* monoclinic Sr3Al2P4 (C2/c, no. 15): DFT-r2SCAN conventional cell volume (Z = 4) 897.8 Å³, volume per atom 24.94 Å³
* monoclinic Cs2RbTlF4 (P2/m, no. 10): HSE12s volume of the unit cell 198.8 Å³, number of formula units Z 1
* hexagonal ScAlN2 (P-6m2, no. 187): PET-OMat-S (machine-learned potential) cell volume V 47.79 Å³, number of atoms in the cell 4
* alpha-GeTe (R3m): DFT-r2SCAN unit cell volume (hexagonal axes) 167.9 Å³, number of atoms in the cell 6
* rhombohedral HfSn3S8 (R-3m, no. 166): PET-MAD-S 1.6 (machine-learned potential) conventional cell volume (hexagonal axes) 849.2 Å³, number of atoms in the cell 36, volume per atom 23.59 Å³
* orthorhombic RbTiO(PO4) (Pna21, no. 33): rev-vdW-DF2 conventional cell volume 899.2 Å³, number of atoms in the cell 64
* monoclinic LiAlF4 (P21/c, no. 14): DFT-r2SCAN unit cell volume 115.9 Å³, number of formula units Z 2
* zircon-type ScVO4 (I41/amd): DFT-PBEsol unit cell volume 279.6 Å³, number of formula units Z 4
* tetragonal MnGe2O6 (P42/mnm, no. 136): r2SCAN+U unit-cell volume 167.6 Å³, number of atoms in the cell 18
* orthorhombic BiScSnO5 (Pnma, no. 62): r2SCAN+rVV10 cell volume 431.0 Å³, number of atoms in the cell 32
* hexagonal MgIrGa (P-6m2, no. 187): DFT-r2SCAN unit cell volume 47.55 Å³, number of formula units Z 1, volume per atom 15.85 Å³
* Li2CoO3 (C2/c): r2SCAN+U unit cell volume 382.1 Å³, number of formula units Z 8, volume per atom 7.960 Å³
* monoclinic LiCaAlN2 (P2/m, no. 10): HSEsol conventional cell volume (Z = 2) 110.7 Å³
* tetragonal Ti7Au (P4/mmm, no. 123): GFN1-xTB (tight binding) cell volume V 137.0 Å³, number of formula units Z 1, volume per atom 17.13 Å³
* rhombohedral Sc4IrPd2 (R-3m, no. 166): DFT-r2SCAN unit cell volume (hexagonal axes) 408.0 Å³, number of formula units Z 3
* tetragonal RbRh2P2 (P4/mmm, no. 123): r2SCAN+rVV10 cell volume V (Z = 1) 99.65 Å³, volume per atom 19.93 Å³